With r²SCAN+U+rVV10, we obtain for Tl2SrMnCl6 (R-3, no. 148) an average QTAIM atomic volume of Tl of 33.0 Å^3, an average QTAIM atomic volume of Sr of 18.4 Å^3, an average QTAIM atomic volume of Mn of 11.1 Å^3 and an average QTAIM atomic volume of Cl of 31.6 Å^3.